DFT results

| formula | symmetry | method | remark | result |
|---|---|---|---|---|
| PbSnGe10S2Se10 | Cm, monoclinic | SCAN+rVV10 | - | volume of the unit cell (Z = 2) 1112 Å³; volume per atom 23.18 Å³ |
| In2Sc3N5 | I4/mmm, tetragonal | MACE-MPA-0 (machine-learned potential) | - | volume of the unit cell 242.5 Å³; number of formula units Z 2 |
| BiAuCa2 | Cmcm, orthorhombic | r²SCAN | - | volume of the unit cell 498.6 Å³; number of atoms in the cell 16; volume per atom 31.16 Å³ |
| GaSc6N7 | C2/m, monoclinic | SevenNet-0 (machine-learned potential) | - | volume of the unit cell (28 atoms) 314.0 Å³ |
| InScTe3 | Cmc2_1, orthorhombic | r2SCAN+rVV10 | - | volume of the unit cell 663.0 Å³; number of atoms in the cell 20 |
| Cs2MoOI5 | I4mm | GGA-PBEsol | not the ground state | volume of the unit cell 718.3 Å³; number of atoms in the cell 18 |
| CrPdPt2 | P4/mmm | GGA-PBEsol | - | volume of the unit cell (4 atoms) 57.03 Å³ |
| TaLaMg2O6 | R-3, rhombohedral | HSE | - | volume of the unit cell (hexagonal axes) 383.6 Å³; number of formula units Z 3 |
| In4N3Sb | Pmm2 | GGA-PBEsol | - | volume of the unit cell (Z = 1) 151.2 Å³ |
| Sc2InAl2GaN6 | Pm | r²SCAN | - | volume of the unit cell 122.8 Å³; number of formula units Z 1 |
| Cd4SSe2Te | Pm, monoclinic | PET-MAD-S 1.6 (machine-learned potential) | - | volume of the unit cell 235.3 Å³; number of formula units Z 1; volume per atom 29.42 Å³ |
| AlBN2 | R3m, rhombohedral | r²SCAN | - | volume of the unit cell (hexagonal axes, Z = 3) 98.44 Å³ |
| Mg2Sb2O7 | C2/m, monoclinic | r²SCAN | - | volume of the unit cell (22 atoms) 299.9 Å³ |
| Y2O3 | P2_1/m, monoclinic | GGA-PBEsol | - | volume of the unit cell 268.8 Å³; number of formula units Z 4; volume per atom 13.44 Å³ |
| LiBaSi | P6_3/mmc, hexagonal | GGA-PBEsol | - | volume of the unit cell (6 atoms) 164.4 Å³ |
| ordered MnP0.5As0.5 | Pmc2_1, orthorhombic | GGA-PBEsol | - | volume of the unit cell 100.9 Å³; number of atoms in the cell 8; volume per atom 12.62 Å³ |
| In3AlRu4La2B2 | I4mm, tetragonal | r²SCAN | - | volume of the unit cell 438.6 Å³; number of formula units Z 2 |
| TiCd3 | Pmmn | MACE-MPA-0 (machine-learned potential) | - | volume of the unit cell 161.9 Å³; number of atoms in the cell 8 |
| Ta4Mo | R-3m | PET-MAD-S 1.6 (machine-learned potential) | - | volume of the unit cell (hexagonal axes) 264.2 Å³; number of formula units Z 3 |
| B2 AlNi | Pm-3m, cubic | GGA-PBE | - | volume of the unit cell 24.27 Å³; number of formula units Z 1; volume per atom 12.13 Å³ |
| LiSrTiF6 | Cc | r2SCAN+U | - | volume of the unit cell 497.2 Å³; number of formula units Z 4 |
| RhV3Nb4 | P4/mmm, tetragonal | r²SCAN | - | volume of the unit cell 125.5 Å³; number of formula units Z 1 |
| L1₁-ordered CuPt | - | GGA-PBE | - | volume of the unit cell (hexagonal axes, 6 atoms) 83.98 Å³ |
| AgSbH4F2 | I4/mmm, tetragonal | GGA-PBEsol | - | volume of the unit cell (16 atoms) 235.4 Å³ |